Computed values

r2SCAN+D3(BJ) run on monoclinic Mo2S3Se (space group P21/m), sheet, 1 ML finished: cleavage energy Ecl = 0.44 J m⁻²
PBE+D3(BJ) run on rhombohedral WSSe (space group R3m), sheet, thickness of 3 layers finished: cleavage energy Ecl = 0.66 J m⁻²
PET-OMAD-S+D3(BJ) (machine-learned potential) run on SnPtS3Se (space group Pm), sheet, 1 layer finished: cleavage energy Ecl = 0.67 J m⁻²
PET-MAD-S 1.6+D3(BJ) (machine-learned potential) run on rhombohedral Ga2TeSe (space group R3m), sheet, 1 ML finished: cleavage energy Ecl = 0.29 J m⁻²
DFT (LDA) run on 3R-MoSSe (space group R3m), sheet, 3 layers finished: cleavage energy Ecl = 0.37 J m⁻²
vdW-DF-cx run on monoclinic WTaS2Te2 (space group Cm), sheet, thickness of 2 layers finished: cleavage energy Ecl = 0.55 J m⁻²
MACE-MPA-0+D3(BJ) (machine-learned potential) run on monoclinic W2Se3S (space group Cm), sheet, 1 ML finished: cleavage energy Ecl = 0.51 J m⁻²
rev-vdW-DF2 run on orthorhombic MoWO6 (space group Pmn21), sheet, 1 ML finished: cleavage energy Ecl = 0.29 J m⁻²
PBE+D3(BJ) run on rhombohedral GaInSe2 (space group R3m), sheet, thickness of 4 layers finished: cleavage energy Ecl = 0.31 J m⁻²
rev-vdW-DF2 run on α-germanium monosulfide, sheet, thickness of 2 layers finished: cleavage energy Ecl = 0.54 J m⁻²
DFT (LDA) run on ZrSnSe4 (space group C2/m), sheet, 2 layers finished: cleavage energy Ecl = 0.23 J m⁻²
PBE+D3(BJ) run on monoclinic SnZrSe2S2 (space group P2/m), sheet, thickness of 2 layers finished: cleavage energy Ecl = 0.38 J m⁻²
PBE+D3(BJ) run on trigonal HfSTe (space group P3m1), sheet, thickness of 4 layers finished: cleavage energy Ecl = 0.45 J m⁻²
PBE+D3(BJ) run on monoclinic ScYCl2 (space group P2/m), sheet, thickness of 2 layers finished: cleavage energy Ecl = 0.26 J m⁻²
MACE-MPA-0+D3(BJ) (machine-learned potential) run on monoclinic Bi4S3Te3 (space group C2/m), sheet, 1 ML finished: cleavage energy Ecl = 0.35 J m⁻²
PBE+D3(BJ) run on monoclinic Sn3HfSe8 (space group P2/m), sheet, 1 ML finished: cleavage energy Ecl = 0.37 J m⁻²
PET-MAD-S 1.6+D3(BJ) (machine-learned potential) run on InTe (space group P63/mmc), sheet, 2 layers finished: cleavage energy Ecl = 0.30 J m⁻²
r2SCAN+D3(BJ) run on tetradymite-type Bi2SeTe2 (space group R-3m), sheet, 3 layers finished: cleavage energy Ecl = 0.31 J m⁻²
PBEsol+D3 run on rhombohedral ZnSnSe2 (space group R3m), sheet, thickness of 3 layers finished: cleavage energy Ecl = 0.65 J m⁻²
vdW-DF-cx run on rhombohedral carbon (C) (space group R-3m), sheet, 1 ML finished: cleavage energy Ecl = 0.48 J m⁻²
DFT-PBE run on PtSiSe2TeS (space group Cm), sheet, 2 layers (remark: doubtful: it includes the strain energy of another functional's geometry) finished: cleavage energy Ecl = -0.09 J m⁻²
r2SCAN+rVV10 run on monoclinic Sn2TaS5Se (space group Cm), sheet, 1 ML finished: cleavage energy Ecl = 0.26 J m⁻²
r2SCAN+D3(BJ) run on tetragonal CuCa2O2Br2 (space group I4/mmm), sheet, thickness of 2 layers finished: cleavage energy Ecl = 0.33 J m⁻²
PBE+D3(BJ) run on orthorhombic tungsten ditelluride (WTe2) (space group Pmn21), sheet, thickness of 2 layers finished: cleavage energy Ecl = 0.59 J m⁻²